crystal	symmetry	case	functional	remark	result
CaMoO4(001) (I41/a)/Sb2S3(100) (Pnma)	-	-	r²SCAN+rVV10	-	work per unit area to separate the interface into two free surfaces 0.260 J m⁻²; closest atomic contact across the interface 2.69 angstrom; dipole-induced potential shift at the interface 0.192 eV
monoclinic Ga2Ag2Mg2Se5I	Cc, #9	distant dopant pair	LDA	doubtful: it includes the strain energy of another functional's geometry	pair binding energy (negative = bound) 0.121 eV
cubic SrCs2GeBr6	Fm-3m, #225	-	r²SCAN+rVV10	-	principal EFG component V_zz at the Cs site 0.00 ×10²¹ V/m²; principal EFG component V_zz at the Sr site 0.00 ×10²¹ V/m²; principal EFG component V_zz at the Ge site 0.00 ×10²¹ V/m²; principal EFG component V_zz at the Br site 15.6 ×10²¹ V/m²; electric field gradient asymmetry η at the bromine nucleus 0.00; Br NQCC (absolute value) 116 MHz
Np6PuN12	R-3	-	r2SCAN	-	Drude plasma frequency 0.78 eV; Fermi velocity v_F (rms) 1.22 ×10⁵ m/s; product of resistivity and mean free path 106 ×10⁻¹⁶ Ω m²; smallest principal plasma frequency 0.73 eV; maximum plasma frequency 0.87 eV; figure of merit ρλ along the optimal transport axis 93.7 ×10⁻¹⁶ Ω m²
Cu2ZrSeS2	C2/m	-	r2SCAN	-	m_e* along b 0.45 m₀; m_n* at 18° to the bc-plane normal 1.0 m₀; electron effective mass m_e* at 18° from c 2.9 m₀
MgB4	Pnma	-	HSE06 with spin–orbit coupling	-	a-axis Seebeck coefficient α_a (undoped, T = 600 K) 572 μV/K; a-axis Seebeck coefficient α_a (undoped, T = 900 K) 399 μV/K; Seebeck coefficient S_b of the undoped material at 600 K -403 μV/K; Seebeck coefficient S_b of the undoped material at 900 K -290 μV/K; undoped c-axis Seebeck coefficient at 600 K -52 μV/K; undoped c-axis Seebeck coefficient at 900 K -32 μV/K
orthorhombic tetraindium tritelluride	Pnnm, #58	-	r2SCAN	-	κ_L along the highest-κ direction at 300 K (r2SCAN, BTE) 0.88 W/m·K; increase in κ_L from natural abundance to isotopically pure at 300 K in r2SCAN 0.4 %
monoclinic Mg2Te3	C2/c, #15	-	HSE06	-	calculated E_g^dir 2.13 eV; calculated electronic band gap E_g with SOC included 1.81 eV; calculated SOC-corrected minimum direct gap 1.99 eV